{"compound": "orthorhombic AgCsCl2", "system": "(0 0 1) slab, slab thickness = 5.5 Å", "method": "HSE06", "calculated smallest valence-to-conduction band gap at the same k-point [eV]": 4.266}
{"compound": "CrSi2", "space_group": "Fddd", "method": "r²SCAN", "average second-order on-site IFC of Cr atoms [N/m]": 294, "average second-order on-site IFC of Si atoms [N/m]": 209}
{"compound": "CaMg2Zn", "space_group": "P4/nmm", "method": "r²SCAN", "principal EFG component V_zz at the Ca site [×10²¹ V/m²]": 1.07, "Ca quadrupolar asymmetry parameter η_Q": 0.00, "magnitude of e²qQ/h at the Ca site [MHz]": 1.05, "highest zero-field quadrupole resonance frequency of the Ca nuclei [MHz]": 0.225, "principal EFG component V_zz at the Zn site [×10²¹ V/m²]": -3.69, "Zn quadrupolar asymmetry parameter η_Q": 0.00}
{"compound": "Al6Ni2Y3", "space_group": "Im-3m, cubic", "method": "r²SCAN", "R at λ = 450 nm [%]": 59, "R at λ = 550 nm [%]": 50, "R at λ = 633 nm [%]": 57, "R at λ = 650 nm [%]": 59}
{"compound": "Mn2AcTlO6", "space_group": "Imm2, orthorhombic", "method": "r²SCAN+U", "local magnetic moment on Mn [μ_B]": 3.37}
{"compound": "ordered Mg0.5Zn0.5O", "space_group": "I-42d, tetragonal", "method": "r²SCAN", "largest component of the Pockels tensor [pm/V]": 2.06, "maximum electro-optic figure of merit n³r [pm/V]": 13.0, "maximum n³r/ε with ε along the applied field [pm/V]": 1.87}
{"compound": "Cu2Ga2SeS3", "space_group": "C2", "system": "at 600 K", "method": "r²SCAN", "phononic part of the thermal conductivity [W/m-K]": 4.1, "lattice thermal conductivity without isotope scattering [W/m-K]": 4.1, "κ_ph with boundary scattering for 100 nm grains [W/m-K]": 2.2, "phonon thermal diffusivity [mm²/s]": 1.9, "ρc_v [MJ/(m³ K)]": 2.09, "heat-capacity-weighted relative anharmonic linewidth (% of phonon frequency)": 6.0}
{"compound": "PtZrP", "space_group": "P-6m2, hexagonal", "method": "r²SCAN", "ħω_p (intraband, unscreened) [eV]": 4.50, "smallest principal Drude plasma energy ħω_p [eV]": 3.98, "lowest plasmon excitation energy [eV]": 6.77, "solar-weighted absorptance of an optically thick sample [%]": 52, "daylight transmittance of a 10 nm film [%]": 24, "width of the energy range where the principal components of Re ε differ in sign [eV]": 0.00}
{"compound": "AgGdTe2", "space_group": "P-421m, tetragonal", "method": "r²SCAN+rVV10", "elastic shear modulus [GPa]": 22.2, "elastic modulus (E) [GPa]": 57.2, "Poisson's ratio ν": 0.29, "D_calc [g cm⁻³]": 7.25, "bulk modulus B [GPa]": 45.0, "universal anisotropy index A^U": 0.73, "measured": "AgGdTe2 (tetragonal, AgGdTe2 type): density 7.02 g/cm³ (X-ray)"}
{"compound": "Au4Ag2Mg2Ba3", "space_group": "P-3m1, trigonal", "method": "r²SCAN", "ħω_p (intraband, unscreened) [eV]": 3.62, "smallest principal Drude plasma energy ħω_p [eV]": 2.73, "lowest plasmon excitation energy [eV]": 7.50, "plasmonic FOM (−Re ε/Im ε) at 633 nm": 0.47, "solar-weighted absorptance of an optically thick sample [%]": 39, "daylight transmittance of a 10 nm film [%]": 32}
{"compound": "orthorhombic perovskite RhSmO3", "system": "T/K = 300", "method": "r²SCAN", "cubic anharmonic force as a percentage of the harmonic force at classical thermal displacements": 16, "four-phonon scattering as a percentage of all scattering of heat-carrying phonons": 10, "100 × κ_C/(κ_P + κ_C)": 4}
{"compound": "Bi2Te2Se", "space_group": "P21/m, monoclinic", "method": "r²SCAN + spin-orbit coupling", "remark": "The undoped crystal's own electrons and holes change the coefficient by 10 μV/K or more up to 10¹⁹ per cm³ at 300 K, up to 10²⁰ at 600 K and up to 10²¹ at 900 K, and the second set's often at heavier doping and lower temperature too. Those values, of which some even have their sign reversed, hang on the gap, and on giving electrons and holes the same relaxation time. r2SCAN usually makes a gap too narrow. HSE06 gives these bands a gap of 0.17 eV", "intrinsic σ/τ along the most conductive axis at 300 K [×10¹⁸ per Ω m s]": 1.1, "intrinsic σ/τ along the most conductive axis at 600 K [×10¹⁸ per Ω m s]": 8.4, "intrinsic σ/τ along the most conductive axis at 900 K [×10¹⁸ per Ω m s]": 23, "second-largest principal value of intrinsic σ/τ at 300 K [×10¹⁸ per Ω m s]": 0.46, "second-largest principal value of intrinsic σ/τ at 600 K [×10¹⁸ per Ω m s]": 2.5, "second-largest principal value of intrinsic σ/τ at 900 K [×10¹⁸ per Ω m s]": 5.3}
{"compound": "UHg2Cl5", "space_group": "I4/mmm, tetragonal", "method": "r²SCAN+rVV10", "chlorine 3p band centre (filled states only, Fermi level at zero) [eV]": -3.55}
{"compound": "RbO2F2", "space_group": "C2/m, monoclinic", "system": "(0 1 0) slab, slab thickness = 8.8 Å", "method": "MS-B86bl", "surface electron affinity χ [eV]": 4.93}
{"compound": "In4CuAg3Te8", "space_group": "P-4, tetragonal", "system": "electrons as charge carriers", "method": "HSE06 + spin-orbit coupling", "S (600 K, doping 1e+18 cm⁻³) [μV K⁻¹]": -273, "S (600 K, doping 1e+19 cm⁻³) [μV K⁻¹]": -114, "S (600 K, doping 1e+20 cm⁻³) [μV K⁻¹]": -59}
{"compound": "CuPdNb", "space_group": "I4mm, tetragonal", "method": "r²SCAN", "electronic density of states at the Fermi level N(E_F) [per eV per atom]": 0.75}
{"compound": "ordered BaPd2In1.5Ga0.5", "space_group": "P-4m2, tetragonal", "method": "r²SCAN", "enthalpy of formation [eV/atom]": -0.66}
{"compound": "CdBa2", "space_group": "I4/mmm, tetragonal", "method": "r²SCAN+rVV10", "bulk modulus B_0 [GPa]": 15}
{"compound": "AlPd4La", "space_group": "Cmmm, orthorhombic", "method": "r²SCAN", "color coordinate L*": 80, "CIELAB a*": 0.00, "CIE b*": 5, "C* value in CIELAB color space": 5}
{"compound": "WZr5", "space_group": "Cm, monoclinic", "method": "r²SCAN", "average Bader volume per Zr atom [Å³]": 20.7, "average Bader volume per W atom [Å³]": 27.7}
{"compound": "TiCu3LiTe4", "space_group": "P-43m, cubic", "system": "biaxial ε_∥ = +1.5%, (111) plane", "method": "HLE16", "mean high-frequency relative permittivity": 6.899, "zero-frequency electronic refractive index (directional average)": 2.627}
{"compound": "molybdenum trisulfide (MoS3)", "space_group": "Pnma, orthorhombic", "system": "biaxial ε_∥ = +2.4%, (001) plane", "method": "non-SCC DFTB+LJ (tight binding)", "remark": "doubtful", "hole effective mass m_h* harmonically averaged over directions [m_e]": 2.798}
{"compound": "GaCu2Ti", "space_group": "P4/mmm, tetragonal", "method": "PET-MAD-S 1.6 (machine-learned potential)", "minimum optical phonon frequency ω_min at the Γ point (imaginary modes negative) [cm^-1]": 125.0}
{"compound": "AlPt7Ge2", "space_group": "I4/mmm, tetragonal", "method": "N12", "D(E) averaged from about 0.2 eV below to about 0.2 eV above E_F [states/eV per atom]": 0.436}